Computed values

crystal; space group; functional; remark; result
TaAlPb2O6; P4/mmm, tetragonal; LDA; -; "cell volume 119.0 Å³; number of formula units Z 1; volume per atom 11.90 Å³"
cubic perovskite SnCsF3; -; GGA-PBEsol; -; "cell volume (5 atoms) 104.9 Å³; volume per atom 20.98 Å³"
beta′-ZnAg; -; GGA-PBEsol; -; cell volume (Z = 1) 30.32 Å³
melilite-type BeCa2Si2O7; -; r²SCAN; -; "cell volume (Z = 2) 273.8 Å³; volume per atom 11.41 Å³"
ZnCuLaMg; F-43m, cubic; r²SCAN; -; cell volume (Z = 4) 337.5 Å³
Cd6S5Se; C222, orthorhombic; HSE; -; "cell volume (24 atoms) 625.0 Å³; volume per atom 26.04 Å³"
TaSrO2; C2/m, monoclinic; GGA-PBEsol; doubtful: it relaxed to a cell whose proportions differ from the given one's by over 8%; "cell volume (Z = 2) 103.6 Å³; volume per atom 12.95 Å³"
TaAgS2; P63/mmc, hexagonal; r²SCAN+rVV10; -; "cell volume 149.1 Å³; number of formula units Z 2; volume per atom 18.64 Å³"
Cs2CO3; P21/c, monoclinic; rev-vdW-DF2; -; "cell volume 497.5 Å³; number of atoms in the cell 24"
Li2LaIn; Fm-3m; PET-OMat-S (machine-learned potential); -; cell volume (16 atoms) 361.2 Å³
ZrTiGe2; Amm2; GGA-PBE; -; "cell volume (8 atoms) 142.6 Å³; volume per atom 17.82 Å³"
MoWO4; Imm2, orthorhombic; SOGGA; -; "cell volume 201.8 Å³; number of formula units Z 2"
Os3Nb2Y; P4/mmm, tetragonal; r²SCAN; -; cell volume (6 atoms) 105.1 Å³
SnAl5Ca4Sr; P-6m2, hexagonal; r²SCAN; -; cell volume (11 atoms) 287.9 Å³
Li4Fe2Ti3V3O16; P1; r²SCAN+U; -; cell volume (Z = 1) 282.8 Å³
Al4NbTi3; Pm, monoclinic; HSE12+SOC; -; "cell volume 128.1 Å³; number of atoms in the cell 8; volume per atom 16.01 Å³"
FeScBa2O6; Fm-3m, cubic; AM05; not the ground state; cell volume (40 atoms) 503.5 Å³
C26H24Cd2N6O14; P-1, triclinic; r²SCAN+rVV10; -; "cell volume 751.0 Å³; number of atoms in the cell 72"
Al8Fe5; I4/mmm, tetragonal; r²SCAN; -; "cell volume 360.4 Å³; number of formula units Z 2"
RhAgS2; P21/m, monoclinic; r²SCAN; -; cell volume (8 atoms) 154.6 Å³
Sc4Sb2PS; P4/mmm, tetragonal; mBEEF; -; "cell volume 175.6 Å³; number of formula units Z 1"
GaInMn8; I4/mmm, tetragonal; r²SCAN; -; "cell volume 615.2 Å³; number of formula units Z 4"
CaBa2C6O6N6; R-3, rhombohedral; r²SCAN; -; cell volume (hexagonal axes, Z = 3) 778.7 Å³
Ca2SbBr; R-3m, rhombohedral; r²SCAN; -; "cell volume (hexagonal axes) 386.0 Å³; number of atoms in the cell 12"